Computed values

Calculations on Ra3PuSe7 [Imm2] with r2SCAN+rVV10 yield a shortest Se–Se bond length of 2.38 Å, a distance between the nearest plutonium and selenium atoms of 2.90 Å and a distance between the nearest radium and selenium atoms of 3.31 Å.
Calculations on Rb2K2O(NO2)2 [Immm] with r²SCAN yield an energy above hull (E_hull) of 46 meV atom⁻¹, an atomization energy per atom of 3.47 eV/atom and a crystallographic density Dx of 2.61 g/cc.